{"compound": "NaMn5Br12", "space_group": "C2/m, no. 12", "method": "r²SCAN+U+rVV10", "ΔE_f [eV atom⁻¹]": -1.2}
{"compound": "Cs2AgF4", "space_group": "Cmce, no. 64", "method": "PBEsol", "ΔE_f [eV atom⁻¹]": -2.1}
{"compound": "V5W5Cr2", "space_group": "C2/m, no. 12", "method": "r2SCAN", "ΔE_f [eV atom⁻¹]": 0.0}
{"compound": "TaNbTe8", "space_group": "P422", "method": "SCAN", "ΔE_f [eV atom⁻¹]": -0.3}
{"compound": "WB4", "space_group": "P63/mmc, no. 194", "method": "MS2", "ΔE_f [eV atom⁻¹]": -0.2}
{"compound": "NaK2F3", "space_group": "I4/mmm, no. 139", "method": "TM", "ΔE_f [eV atom⁻¹]": -2.7}
{"compound": "full-Heusler Co2HfSn", "method": "r2SCAN", "ΔE_f [eV atom⁻¹]": -0.4}
{"compound": "Ca4MnO5", "space_group": "I4/m, no. 87", "method": "r²SCAN+U", "ΔE_f [eV atom⁻¹]": -3.0}